DFT results

Compound	Space group	Theory	Onset of the high-absorption region (α ≥ 10/μm) [eV]	Spectral reflectance at 589 nm [%]	589 nm refractive index	k (589 nm)	193 nm refractive index	k (193 nm)
Sr4SnPbS6	C2, No. 5	HSE06	2.994	21.96	2.764	0.000	1.587	1.530
Pb2Li2STeF2	P4mm, No. 99	rev-vdW-DF2	2.595	27.79	3.226	0.101	1.525	1.794